TM run on SrGdO4 [Cm], on the lattice of SrLaO4 (remark: doubtful: the cells may be in different spin or electronic states, so their differences needn't come from the stated change) finished: computed bandgap energy = 0.0 eV